Simulation summary

Q: What does r2SCAN meta-GGA give for Cl3Cs2IMg (space group No. 71)?
A: The volume of the unit cell is 508.0 Å³, the number of atoms in the cell is 14 and the volume per atom is 36.29 Å³.

Task: estimate the DFT (PBE) result for CCuSc2 (space group No. 194).
Answer: volume of the conventional unit cell (8 atoms) 128.2 Å³

Q: What does HSE06 hybrid DFT give for AlNi (space group No. 65)?
A: The cell volume is 164.6 Å³ and the number of formula units Z is 6.

Q: What does PET-OMAD-S+D3(BJ) (machine-learned potential) give for AlGaMgSSe2Te (space group No. 1)?
A: The unit cell volume is 515.3 Å³ and the number of atoms in the cell is 21.